r²SCAN+rVV10 run on RbNbBr3Cl3 [R3m] finished: distance to the convex hull = 33 meV atom⁻¹, E_coh per atom = 3.52 eV per atom, mass density = 3.30 g/cm^3
r²SCAN run on SrCoRuAs2 [I-4m2] finished: magnitude of the Co quadrupole coupling constant = 11.2 MHz, highest Co NQR frequency = 2.39 MHz, electric field gradient Vzz at Ru = 1.52 ×10²¹ V/m², Ru-site field-gradient asymmetry parameter = 0.00, magnitude of the Ru quadrupole coupling constant = 17.0 MHz, highest Ru NQR frequency = 5.09 MHz
r²SCAN run on La3 Ni1 [Pnma] finished: DOS at the Fermi level = 0.88 per eV per atom
PBEsol run on Al6 Ru1 [Cmcm], point defect Ag_Al (site 3 of 3), on 1 of 24 sublattice sites finished: substitution energy = 0.29 eV
HISS run on Sc2RuCo3 [R-3m] finished: N(E) within ~0.2 eV of EF = 0.376 states/eV per atom, electron spin polarization in an energy window around EF = -14.95 %, highest spin moment of any atom = 2.157 μB
r²SCAN run on Al3 Cu1 P2 Se2 [P-4m2], at a temperature of 300 K finished: median phonon MFP for thermal transport = 55 nm, median speed of heat-carrying phonons = 2.6 km s⁻¹, median lifetime of the phonons responsible for heat conduction = 22 ps
r²SCAN run on B14 Ho4 Ni1 [P4/mnc] finished: color coordinate L* = 73, CIE a* = -2, colour coordinate b* = 11, C*ab = 11
r²SCAN run on C14 Laves phase CaCd₂ finished: color coordinate L* = 88, CIE a* = -5, colour coordinate b* = 4, C*ab = 7
r²SCAN run on Cs2 O12 Pa1 Pt3 [R-3m] finished: Js = 0.15 T, DOS spin polarization at EF = -32 %
r²SCAN+rVV10 run on cubic PrMg₂ (111)/orthorhombic AlGaN₂ (010) [wurtzite (10-10)] interface (remark: this method failed a lab check: work of separation) finished: separation work = 2.70 J m⁻²
r²SCAN+rVV10 run on omega-phase columbium, -1.5% [1-100] uniaxial strain finished: calculated band gap = 0.00 eV [experimental value: unstrained Nb (phase not stated): band gap = 0 eV (a metal, no gap)]
r²SCAN run on Co3 Ni1 Sn2 [P2₁/m] finished: mass density = 9.08 g/cm^3, energy above the convex hull of competing phases = 66 meV atom⁻¹, E_coh per atom = 4.23 eV per atom, N(EF) = 0.55 per eV per atom
r²SCAN run on ordered ScIn₀.₅Al₀.₅ [Pmmm] (remark: metallic, and in good metals electrons carry most of the heat) finished: ratio of bulk to shear moduli (K/G) = 1.63, compressional wave velocity = 5.49 km s⁻¹, transverse sound velocity = 3.19 km s⁻¹, average speed of sound = 3.54 km s⁻¹, Debye temp. = 383 K, κ_min = 0.87 W/m-K
PBEsol run on Fe3 O1 Pt1 [Pm-3m], 120° magnetic order finished: calculated band gap = 0.00 eV
r²SCAN+rVV10 shifted to the HSE06 gap run on Ga1 N5 O14 [C2] finished: n at 589 nm along the indicatrix axis 53° from the crystallographic c axis = 1.64, refractive index for 589 nm light polarised parallel to the b-axis = 1.69, index of refraction at 589 nm along a principal axis tilted 10° from a = 1.73
r²SCAN+U+rVV10 run on Cl6 Tl4 V1 [P4/mnc] finished: distance to the convex hull = 6 meV atom⁻¹, mass density = 5.92 g/cm^3, formation energy E_f calculated with spin–orbit coupling (SOC) = -1.226 eV per atom